Simulation summary

Compound & Space group & System & Method & Remark & Result \\
\hline
SrSc$_2$O$_4$ (strontium scandium oxide) & Fd-3m & neutral Sr vacancy defect, supercell of 56 atoms & DFT-PBEsol & - & total magnetic moment per cell 2 μ_B; largest local spin magnetic moment μ$_{spin}$ 0.355 μ_B \\
CoCuAl & F-43m & Zn substituting for Cu, 1 in 8 & DFT (LDA) & doubtful & total magnetic moment per cell 0.000 μ_B \\
CaSnF6 & Fm-3m & In substituting for Sn, 1 in 4 & BEEF-vdW & - & total magnetic moment per cell 1 μ_B; largest local spin magnetic moment μ$_{spin}$ 0.119 μ_B \\
Sr2SnO4 & Cmce & Sc substituting for Sn, 16.7% Sc & DFT-r2SCAN & - & total magnetic moment per cell 1 μ_B; largest local spin magnetic moment μ$_{spin}$ 0.243 μ_B \\
CsNaC2 & Pbcm & neutral C vacancy (5-fold site), 32-atom cell & r2SCAN+D3(BJ) & doubtful: a label or description may not fit the structure that was computed & total magnetic moment per cell 2 μ_B \\
Mg$_6$CrMnO$_8$ (magnesium chromium manganese oxide) & P4/mmm & neutral Mg vacancy defect (site 1 of 3), supercell of 32 atoms & HSE12s & - & total magnetic moment per cell 16 μ_B; largest local spin magnetic moment μ$_{spin}$ 4.406 μ_B \\
MnZn$_2$PN$_4$ & Fmm2 & substitutional In impurity at the Zn site, 1 of 8 replaced & DFT (LDA) & doubtful & total magnetic moment per cell 0.001 μ_B; largest local spin magnetic moment μ$_{spin}$ 3.785 μ_B \\
ScCd3InO6 & R3m & Pb substituting for In, 1 in 4 & HISS & doubtful & total magnetic moment per cell 0.500 μ_B; largest local spin magnetic moment μ$_{spin}$ 0.123 μ_B \\
La$_3$NbO$_7$ (lanthanum niobium oxide) & Cmcm & substitutional Ce impurity at the La site (4-fold site), 1 of 12 replaced & PBEsol+SOC & doubtful: the moment doesn't fit the electron count, so bands are partly filled on this k-mesh & total magnetic moment per cell 0.734 μ_B; largest local spin magnetic moment μ$_{spin}$ 0.679 μ_B; largest absolute orbital contribution to an atom's magnetic moment 0.511 μ_B \\